Calculated properties

Crystal & Symmetry & Theory & Remark & E_form [eV per atom] \\
\hline
trigonal MgHgCdTe₃ & P3m1, #156 & LDA & doubtful: it includes the strain energy of another functional's geometry & -0.4 \\
monoclinic AmMoO₅ & P2₁/c, #14 & r2SCAN & - & -2.5 \\